formula & symmetry & system & method & remark & result \\
\hline
YZr$_2$N$_3$ (yttrium zirconium nitride) & #139 & (001) in-plane biaxial strain of +1% & DFT-HSE06 & - & lowest optical-branch frequency at the BZ center (negative for an imaginary mode) 179.5 1/cm \\
WSSe & #187 & - & rVV10 & - & lowest optical-branch frequency at the BZ center (negative for an imaginary mode) 22.59 1/cm \\
Ba3NiPd5 & Cm & - & DFT-r2SCAN & - & net spin moment 0.00 μB per atom \\
CsCl2F & P4/mmm & - & r2SCAN+rVV10 & - & smallest chlorine–chlorine separation d$_{min}$ 2.07 Å; d$_{NN}$(Cl–F) 2.40 Å; d$_{NN}$(Cs–F) 2.93 Å \\
Cu$_{16}$Al$_{16}$Si$_4$O$_{41}$ & #8 & - & r2SCAN+U+rVV10 & - & interlayer slip barrier per unit area 3.45 meV/Å^2; energy barrier for interlayer sliding at the more resistant gap if two exist 3.45 meV/Å^2 \\
CsCdPdBr$_6$ (cesium cadmium palladium bromide) & #5 & - & DFT-HSE06 & - & calculated minimum vertical gap between the valence and conduction bands 1.60 eV \\
ordered InAs$_{0.25}$P$_{0.75}$ & #215 & - & r2SCAN+rVV10 & - & V/N 26.1 Å³ per atom \\
CaLaAg4Si4 & P4/mmm & - & DFT-r2SCAN & - & mean imaginary part of the interband dielectric function from 800 to 2500 nm 22 \\
Rb2TiBr6 & Fm-3m & - & r2SCAN+rVV10 & - & V/N 31.2 Å³ per atom \\
Y-Rh-Bi compound Y$_2$RhBi & #11 & - & r2SCAN+rVV10 & - & DOS at the Fermi level 0.20 per eV per atom \\
(102) ordered AgIn$_{0.5}$Ga$_{0.5}$S$_2$ surface & #82 & outermost layer Ag$_2$InGaS$_3$, subsurface S, from the bulk band edges & DFT-r2SCAN & - & CBM depth below vacuum 4.86 eV \\
PdPt4Cu4 & I4/mmm & - & DFT-r2SCAN & - & occupation n_4d per Pd atom 9.3; mean energy of the filled palladium 4d states measured from the Fermi level -2.97 eV; occupation n_5d per Pt atom 9.1; mean energy of the filled platinum 5d states measured from the Fermi level -3.21 eV; occupation n_3d per Cu atom 9.8; mean energy of the filled copper 3d states measured from the Fermi level -2.46 eV \\
Sr2ZnAs2 & Cmc21 & at 600 K & r2SCAN+rVV10 & - & κ$_L$ along a 1.2 W m⁻¹ K⁻¹; b-axis lattice thermal conductivity 0.56 W m⁻¹ K⁻¹; phonon thermal conductivity parallel to c 0.84 W m⁻¹ K⁻¹ \\
Mo$_5$SiP$_2$ & #71 & - & DFT-r2SCAN & - & d$_{NN}$(Mo–P) 2.38 Å; d$_{NN}$(Mo–Si) 2.71 Å \\
(001) anticotunnite Li$_2$O surface & - & outermost layer Li, subsurface O, from the bulk band edges & DFT-r2SCAN & - & surface IP 3.91 eV \\
Y6SnTe3Se2 & C2/m & - & r2SCAN+rVV10 & - & Fermi-level DOS projected onto Y 4d orbitals (per eV per Y atom) 0.68; Fermi-level DOS projected onto Sn 5s orbitals (per eV per Sn atom) 0.007; Fermi-level DOS projected onto Sn 5p orbitals (per eV per Sn atom) 0.13; Fermi-level DOS projected onto Te 5s orbitals (per eV per Te atom) 0.004; Fermi-level DOS projected onto Te 5p orbitals (per eV per Te atom) 0.082; Fermi-level DOS projected onto Se 4p orbitals (per eV per Se atom) 0.044 \\
K$_3$CeY$_3$Se$_8$ (potassium cerium yttrium selenide) & #166 & - & DFT-HSE06 & - & calculated minimum vertical gap between the valence and conduction bands 2.08 eV; calculated fundamental gap including spin–orbit effects 1.80 eV; calculated minimum direct band gap with spin-orbit coupling 1.89 eV \\
Sr4Nb2O9 & P63/m & F on O's site, site 6h at 0.45 0.04 0.25 & r2SCAN with HSE06 band edges & - & ZPL for capture of a valence-band hole (initial charge state 0) 4.20 eV; Franck–Condon relaxation energy on hole trapping by the 0 charge state 1.38 eV; mean phonon energy of the q → q + 1 hole-capture transition with q = 0 59 meV; lower-bound Huang-Rhys factor for capture of a hole by the defect with charge 0 23.2; emission maximum assuming radiative hole capture by a center of charge 0 2.83 eV \\
trigonal Si$_3$N$_4$(10$\bar{1}$0)/rutile-type IrO$_2$(100), which rearranged & - & - & r2SCAN+rVV10 & this method missed its lab check & zero-frequency relative permittivity of the film's bulk crystal in the out-of-plane direction 7.84; bulk electronic dielectric constant of the film material normal to the interface 4.07 \\
CsRbSnI$_4$ (cesium rubidium tin iodide) & #107 & - & r2SCAN+rVV10 & - & d$_{NN}$(Sn–I) 3.05 Å; d$_{NN}$(Rb–I) 3.63 Å; d$_{NN}$(Cs–I) 3.70 Å \\
Sr2BN2F & Pnma & - & DFT-r2SCAN & - & electron Fröhlich coupling constant 2.23; electron-polaron binding energy E$_b$ 114 meV; conduction-band polaron mass 0.72 m₀; dimensionless Fröhlich hole–phonon coupling constant 3.85; polaron binding energy for holes 201 meV; polaron-renormalised hole mass 3.6 m₀ \\
Ta-Ni-Al compound TaNiAl & #216 & - & DFT-r2SCAN & - & net spin moment 0.00 μB per atom \\
Ir-Pt-Al compound Ir$_3$PtAl$_4$ & #10 & - & DFT-r2SCAN & - & Pt-site bond length averaged over the 12 nearest neighbours 2.767 Å \\
Ca3Al2O6 & I4/mmm & - & DFT-r2SCAN & without LO-TO splitting & highest phonon wavenumber at q = 0 (without LO–TO splitting) 779 1/cm \\